{"formula": "InAgGeS4", "sg": "I-4", "xc": "r2SCAN+rVV10", "volume of the conventional unit cell [Å³]": 321.7, "number of atoms in the cell": 14}
{"formula": "intermetallic Nb5V2", "sg": "I4/mmm", "xc": "PBEsol", "volume of the conventional unit cell (14 atoms) [Å³]": 227.5, "volume per atom [Å³]": 16.25}
{"formula": "Na4BaSr3As4", "sg": "P-43m", "xc": "HSE06", "volume of the conventional unit cell [Å³]": 385.1, "number of atoms in the cell": 12}
{"formula": "intermetallic Y6Ru4AgAu", "sg": "I4/mmm", "xc": "r2SCAN+SOC", "volume of the conventional unit cell (Z = 2) [Å³]": 498.7, "volume per atom [Å³]": 20.78}
{"formula": "intermetallic NiPtCuGa", "sg": "Pmmm", "xc": "r2SCAN", "volume of the conventional unit cell (4 atoms) [Å³]": 50.92}
{"formula": "Ba7Sr2Si12O15C6N20", "sg": "P1", "xc": "PBE0", "volume of the conventional unit cell [Å³]": 946.7, "number of formula units Z": 1}
{"formula": "Sc4PAsBi2", "sg": "Imma", "xc": "r2SCAN", "volume of the conventional unit cell [Å³]": 745.9, "number of formula units Z": 4, "volume per atom [Å³]": 23.31}
{"formula": "hcp Os", "xc": "PET-OMAD-S (machine-learned potential)", "volume of the conventional unit cell (2 atoms) [Å³]": 27.75}
{"formula": "Li5Be2B2 (lithium beryllium boride)", "sg": "P-3m1", "xc": "r2SCAN", "volume of the conventional unit cell [Å³]": 93.06, "number of atoms in the cell": 9}
{"formula": "ReCoC (rhenium cobalt carbide)", "sg": "P63mc", "xc": "r2SCAN", "volume of the conventional unit cell [Å³]": 63.12, "number of formula units Z": 2, "volume per atom [Å³]": 10.52}
{"formula": "FeAuO2 (iron gold oxide)", "sg": "P63/mmc", "xc": "r2SCAN+U", "volume of the conventional unit cell [Å³]": 100.0, "number of formula units Z": 2}
{"formula": "Y3TlN", "sg": "Pm-3m", "xc": "PBE", "volume of the conventional unit cell (5 atoms) [Å³]": 112.1}
{"formula": "rock-salt YP", "sg": "Fm-3m", "xc": "MACE-MPA-0 (machine-learned potential)", "volume of the conventional unit cell (Z = 4) [Å³]": 182.2}
{"formula": "W2Ta", "sg": "I4/mmm", "xc": "PBE+SOC", "volume of the conventional unit cell [Å³]": 99.73, "number of atoms in the cell": 6, "volume per atom [Å³]": 16.62}
{"formula": "Sc3In2GaN6", "sg": "P3m1", "xc": "PBE", "volume of the conventional unit cell [Å³]": 174.0, "number of formula units Z": 1, "volume per atom [Å³]": 14.50}
{"formula": "RbNbO3 (rubidium niobium oxide)", "sg": "R3m", "xc": "HSE06", "volume of the conventional unit cell (hexagonal axes) [Å³]": 205.7, "number of formula units Z": 3}
{"formula": "Rb2Be3Se4 (rubidium beryllium selenide)", "sg": "Ibam", "xc": "r2SCAN", "volume of the conventional unit cell (Z = 4) [Å³]": 829.4}
{"formula": "AlLuO3 (aluminum lutetium oxide)", "sg": "P-3m1", "xc": "MACE-MPA-0 (machine-learned potential)", "volume of the conventional unit cell [Å³]": 108.7, "number of atoms in the cell": 10}
{"formula": "garnet-type Sc2Ca3Ge3O12", "xc": "r2SCAN", "volume of the conventional unit cell [Å³]": 1958, "number of atoms in the cell": 160}
{"formula": "intermetallic AgCu2Sn", "sg": "P-6m2", "xc": "PBEsol", "volume of the conventional unit cell (Z = 1) [Å³]": 69.35}
{"formula": "ZnBeS2 (zinc beryllium sulfide)", "sg": "I-42d", "xc": "r2SCAN", "volume of the conventional unit cell [Å³]": 268.8, "number of atoms in the cell": 16, "volume per atom [Å³]": 16.80}
{"formula": "CdPb4S3Se2", "sg": "R3m", "xc": "r2SCAN", "volume of the conventional unit cell (hexagonal axes) [Å³]": 791.0, "number of formula units Z": 3}
{"formula": "Bi3V16O32 (bismuth vanadium oxide)", "sg": "P1", "xc": "r2SCAN+U", "volume of the conventional unit cell (Z = 1) [Å³]": 582.9, "volume per atom [Å³]": 11.43}
{"formula": "intermetallic MgYCu2", "sg": "Fm-3m", "xc": "HISS", "volume of the conventional unit cell (Z = 4) [Å³]": 299.7, "volume per atom [Å³]": 18.73}